tetragonal LaOF(100)/cubic HfO$_2$(110) junction | r2SCAN+rVV10 | work of separation 1.43 J/m^2 | shortest distance across the interface 2.10 Å | interface dipole -1.58 eV
F-43m InP(110) on P-4m2 AlGaAs2(100) [zincblende (110)], fit 3 | r2SCAN+rVV10 | work of separation 1.05 J/m^2 | minimum film–substrate interatomic distance 2.34 Å | interface dipole -0.05 eV
orthorhombic TiGe$_2$(010)/cubic LaZn(100) junction | r2SCAN+rVV10 | work of separation 2.60 J/m^2 | shortest distance across the interface 2.50 Å | contact potential difference V$_{CPD}$ 0.63 eV
orthorhombic BiInO$_3$(010)/orthorhombic CaB$_2$O$_4$(001) junction | r2SCAN+rVV10 | work of separation 0.76 J/m^2 | shortest distance across the interface 2.11 Å | interface dipole 0.60 eV
cubic MgS(100)/monoclinic La$_2$Si$_2$O$_7$(011) junction | r2SCAN+rVV10 | work of separation 0.816 J/m^2 | shortest distance across the interface 2.06 Å | interface dipole 3.03 eV
cubic Si(110)/tetragonal ZnGeAs$_2$(110) junction | r2SCAN+rVV10 | work of separation 2.42 J/m^2 | minimum film–substrate interatomic distance 2.36 Å | interface dipole 0.19 eV
cubic CuBr(110)/tetragonal Ga$_2$AsP(100) [zincblende (110)] junction | r2SCAN+rVV10 | work of separation 1.14 J/m^2 | minimum film–substrate interatomic distance 2.17 Å | interface dipole -0.03 eV
orthorhombic ZrGe$_2$(010)/orthorhombic Sb$_2$Se$_3$(100) junction | r2SCAN+rVV10 (remark: this method failed a lab check: work of separation) | work of separation 1.21 J/m^2
cubic SrTl(100)/cubic SrO(100) junction | r2SCAN+rVV10 (remark: this method failed a lab check: work of separation) | work of separation 0.641 J/m^2
β-SiB$_3$(100)/cubic Xe(100) junction, coincidence cell 2 | r2SCAN+rVV10 | work of separation 0.228 J/m^2 | shortest distance across the interface 3.10 Å | interface dipole 1.09 eV
Pmmn Ag3Sn(100) on C2/m BaBiO3(001) | r2SCAN+rVV10 (remark: this method failed a lab check: work of separation) | work of separation 0.76 J/m^2
Rh(111)/Sn-terminated SrSnO$_3$(010) (orthorhombic perovskite type) | r2SCAN+rVV10 (remark: this method failed a lab check: a work of adhesion's change between two substrates) | work of separation 2.10 J/m^2 | W$_{adh}$ (upper limit 2 × metal surface energy) 2.10 J/m^2 | contact angle (CA) 102 degrees
Fm-3m PbS(100) on Fddd Ag2SO4(001) | r2SCAN+rVV10 | work of separation 0.632 J/m^2 | shortest distance across the interface 2.52 Å | interface dipole -1.04 eV
cubic PtP$_2$(110)/tetragonal CuGaS$_2$(101) junction | r2SCAN+rVV10 | work of separation 1.24 J/m^2 | shortest distance across the interface 2.23 Å | interface dipole 0.0829 eV
monoclinic AlNbO$_4$(001)/orthorhombic KCuO$_2$(110) junction | r2SCAN+rVV10 | work of separation 0.568 J/m^2 | shortest distance across the interface 2.01 Å | interface dipole 2.51 eV
cubic BaF$_2$(111)/rhombohedral GeSb$_2$Te$_4$(0001) junction | r2SCAN+rVV10 | work of separation 0.30 J/m^2 | shortest distance across the interface 3.49 Å | interface dipole 0.08 eV
cubic TiN(100)/monoclinic Y$_2$Si$_2$O$_7$(010) junction | r2SCAN+rVV10 (remark: this method failed a lab check: work of separation) | work of separation 0.99 J/m^2
tetragonal CuMnAs(001)/A15 Nb$_3$Te(100) junction | r2SCAN+rVV10 | work of separation 3.30 J/m^2 | shortest distance across the interface 2.64 Å | contact potential difference V$_{CPD}$ 1.01 eV
AgMg(110)/Ta$_2$C(01−12) (anti-CdI2 type) | r2SCAN+rVV10 | work of separation 2.55 J/m^2 | W$_{adh}$ (upper limit 2 × metal surface energy) 2.18 J/m^2 | contact angle (CA) 0 degrees | interfacial spacing d 1.97 Å
ferroelectric orthorhombic HfO$_2$(110)/cubic GaAs(110) junction | r2SCAN+rVV10 | work of separation 0.91 J/m^2 | shortest distance across the interface 1.79 Å | interface dipole -1.02 eV
W(110)/TaN-terminated Ta$_2$N(−12−11) (ε-Fe2N type) | r2SCAN+rVV10 | work of separation 4.82 J/m^2 | W$_{adh}$ (upper limit 2 × metal surface energy) 4.82 J/m^2 | contact angle (CA) 76.5 degrees | interfacial spacing d 2.28 Å
C40 NbGe$_2$(10-10)/X$_1$-La$_2$SiO$_5$(100) junction | r2SCAN+rVV10 (remark: this method failed a lab check: work of separation) | work of separation 1.23 J/m^2
cubic InP(110)/orthorhombic ScAlN$_2$(010) [wurtzite (10-10)] junction | r2SCAN+rVV10 | work of separation 1.32 J/m^2 | shortest distance across the interface 2.21 Å | interface dipole 2.27 eV
monoclinic Zn$_2$V$_2$O$_7$(111)/tetragonal MgF$_2$(100) junction | r2SCAN+rVV10 | work of separation 1.06 J/m^2 | shortest distance across the interface 2.02 Å | interface dipole -0.395 eV
cubic InP(110)/tetragonal CuGaSe$_2$(101) junction | r2SCAN+rVV10 | work of separation 0.645 J/m^2 | shortest distance across the interface 2.29 Å | interface dipole -0.313 eV
Au(111) on KCl(110) (rock salt structure) | r2SCAN+rVV10 (remark: this method failed a lab check: a work of adhesion's change between two substrates) | work of separation 0.41 J/m^2 | W$_{adh}$ (upper limit 2 × metal surface energy) 0.41 J/m^2 | contact angle (CA) 132 degrees
cubic RbF(100)/palmierite-type Ba$_3$P$_2$O$_8$(0001) junction | r2SCAN+rVV10 | work of separation 0.500 J/m^2 | shortest distance across the interface 2.62 Å | interface dipole -0.0519 eV
rhombohedral SnSb$_2$Te$_4$(0001)/tetragonal TeO$_2$(110) junction | r2SCAN+rVV10 | work of separation 0.18 J/m^2 | shortest distance across the interface 3.47 Å | interface dipole -0.08 eV
cubic Cs$_2$PbCl$_6$(111)/rhombohedral YOF(0001) junction | r2SCAN+rVV10 | work of separation 0.329 J/m^2 | shortest distance across the interface 3.19 Å | interface dipole -0.444 eV
orthorhombic BaPd(111)/monoclinic Ga$_4$GeO$_8$(001) junction | r2SCAN+rVV10 (remark: this method failed a lab check: work of separation) | work of separation 1.80 J/m^2
tetragonal Ni$_3$P(110)/fluorite-type RaF$_2$(110) junction | r2SCAN+rVV10 (remark: this method failed a lab check: work of separation) | work of separation 0.400 J/m^2
P63/mmc Ti(10-11) on P63/mmc RhTe(10-10) | r2SCAN+rVV10 | work of separation 3.47 J/m^2 | shortest distance across the interface 2.43 Å | contact potential difference V$_{CPD}$ -0.65 eV